Computed values

1. Al9TaTi2 (space group #69): r2SCAN+D3(BJ) unit cell volume 738.3 Å³, number of formula units Z 4
2. MnCr2 (space group #63): MEAM (force field) cell volume V 146.5 Å³, number of atoms in the cell 12, volume per atom 12.21 Å³
3. GaB2P2Sb (space group #156): PET-OMAD-S (machine-learned potential) unit cell volume 98.03 Å³, number of formula units Z 1
4. GaInSb2 (space group #156): PBE volume of the conventional unit cell 133.0 Å³, number of formula units Z 1, volume per atom 33.25 Å³
5. aluminum antimonide (AlSb) (space group #166): r2SCAN unit cell volume (hexagonal axes, 6 atoms) 135.5 Å³
6. thallium hexafluoroantimonate (TlSbF6) (space group #148): r2SCAN+rVV10 unit cell volume (hexagonal axes) 368.4 Å³, number of formula units Z 3
7. CdSiBr6 (space group #148): SevenNet-l3i5 (machine-learned potential) unit-cell volume (hexagonal axes, 24 atoms) 683.6 Å³
8. ZrHfCl8 (space group #3): vdW-DF-cx conventional cell volume 258.7 Å³, number of formula units Z 1
9. beta-Zn2P2O7 (space group C2/m): PBE unit cell volume (Z = 2) 247.9 Å³
10. MoSi2-type Ni2Ta: r2SCAN+rVV10 cell volume V (6 atoms) 76.68 Å³
11. BiIn3 (space group #225): PBEsol unit cell volume (Z = 4) 440.2 Å³
12. Cu2Hg2SnSe5 (space group C2): r2SCAN+rVV10 cell volume 4019 Å³, number of formula units Z 16
13. Tl6WO12 (space group R-3): r2SCAN unit cell volume (hexagonal axes, 57 atoms) 776.9 Å³, volume per atom 13.63 Å³
14. CaOsO4 (space group I41/a): SevenNet-0 (machine-learned potential) unit cell volume (Z = 4) 326.2 Å³
15. Mg24PN15 (space group #148): r2SCANh cell volume V (hexagonal axes, Z = 3) 1517 Å³
16. Co3V2O8 (space group Cmce): r2SCAN+U+rVV10 cell volume 568.9 Å³, number of formula units Z 4
17. UCu2K2Te4 (space group #12): r2SCAN+rVV10 unit cell volume (Z = 2) 534.8 Å³
18. MoC2 (space group #180): MACE-MPA-0 (machine-learned potential) cell volume 80.83 Å³, number of formula units Z 3, volume per atom 8.981 Å³
19. MoTiPb2O6 (space group #225): PBEsol cell volume V (Z = 4) 496.5 Å³
20. Ra3In2O5Cl2 (space group I4/mmm): r2SCAN unit-cell volume 478.3 Å³, number of atoms in the cell 24, volume per atom 19.93 Å³
21. Cd2CuTlSb2Se2S4 (space group #82): r2SCAN unit cell volume (48 atoms) 1268 Å³
22. Li7NH4 (space group #139): r2SCAN unit cell volume (24 atoms) 204.7 Å³
23. MgHgTe2 (space group P-4m2): Hartree-Fock+SOC volume of the unit cell 146.4 Å³, number of atoms in the cell 4, volume per atom 36.60 Å³
24. PbF2 (space group Fm-3m): MACE-MPA-0 (machine-learned potential) volume of the conventional unit cell (Z = 4) 217.2 Å³
25. AlInZnGeN4 (space group #82): r2SCANh cell volume V 191.2 Å³, number of formula units Z 2
26. sulvanite-type copper tantalum sulfide: rSCAN unit cell volume 166.2 Å³, number of formula units Z 1
27. CdHg3S3Te (space group Pmn21): Stillinger-Weber (force field) volume of the conventional unit cell 432.0 Å³, number of formula units Z 2
28. VHf2C (space group #194): r2SCAN cell volume 128.6 Å³, number of formula units Z 2
29. Al7Li (space group #225): r2SCAN unit cell volume 512.3 Å³, number of formula units Z 4
30. SrNa2Se2 (space group P-3m1): SevenNet-0 (machine-learned potential) unit-cell volume (5 atoms) 141.7 Å³
31. La3YI2O12Cl2 (space group P2): r2SCAN volume of the unit cell 319.0 Å³, number of atoms in the cell 20
32. Al2InP2Sb (space group #156): r2SCAN cell volume V (6 atoms) 149.0 Å³